Computed values

Tb6Cs2N2Te7 (C2/m) / r²SCAN+rVV10 / nearest neighbours (Tb–N) 2.17 Å / nearest neighbours (Tb–Te) 3.03 Å / nearest neighbours (Cs–Te) 3.81 Å
Zn7Co5Ca (Imm2) / r²SCAN / nearest neighbours (Co–Co) 2.42 Å / nearest neighbours (Co–Zn) 2.47 Å / nearest neighbours (Ca–Zn) 2.87 Å
InNiTlCl6 (P312) / r²SCAN+U+rVV10 / nearest neighbours (Ni–Cl) 2.42 Å / nearest neighbours (In–Cl) 2.52 Å / nearest neighbours (Tl–Cl) 3.15 Å
C7H10CuO10 (P-1) / r²SCAN+rVV10 / nearest neighbours (H–O) 0.97 Å / nearest neighbours (H–C) 1.08 Å / nearest neighbours (C–O) 1.23 Å / nearest neighbours (Cu–O) 1.89 Å
NbNpRb2O6 (Fm-3m) / r²SCAN / nearest neighbours (Nb–O) 2.01 Å / nearest neighbours (Np–O) 2.16 Å / nearest neighbours (Rb–O) 2.95 Å
InZn2Sr3 (P4/mmm) / r²SCAN / nearest neighbours (Sr–Zn) 3.36 Å / nearest neighbours (Sr–In) 3.49 Å
FeOF (P4_2/m) / r²SCAN+U / nearest neighbours (Fe–O) 1.89 Å / nearest neighbours (Fe–F) 2.09 Å
Pt5Rh5W2 (C2/m) / r²SCAN / nearest neighbours (W–Rh) 2.63 Å / nearest neighbours (Rh–Pt) 2.65 Å / nearest neighbours (Pt–Pt) 2.70 Å
PtMnSrO6 (P312) / r²SCAN / nearest neighbours (Mn–O) 1.87 Å / nearest neighbours (Pt–O) 1.95 Å / nearest neighbours (Sr–O) 2.52 Å
SrPd12B6 (R-3m) / r²SCAN / nearest neighbours (Pd–B) 2.20 Å / nearest neighbours (Sr–Pd) 3.39 Å
PuCdTlCl6 (P-31c) / r²SCAN+rVV10 / nearest neighbours (Cd–Cl) 2.63 Å / nearest neighbours (Pu–Cl) 2.73 Å / nearest neighbours (Tl–Cl) 3.15 Å
CuPtSbO6 (C2/c) / r²SCAN+U / nearest neighbours (Pt–O) 1.95 Å / nearest neighbours (Cu–O) 1.98 Å / nearest neighbours (Sb–O) 1.98 Å